HfTiS4 (space group C2/m), sheet, 2 layers by rVV10 => cleavage energy 0.42 J m⁻²
BiSbSe3 (space group Pmn21), sheet, 1 layer by PET-OMat-S+D3(BJ) (machine-learned potential) => cleavage energy 0.53 J m⁻²